First-principles data

When Y5Si3N9 (space group Cmce, orthorhombic) is calculated with MPB, on r2SCAN with the gap of HSE06, the minimum center-to-center spacing of two waveguides at a wavelength of 633 nm is 720 nm.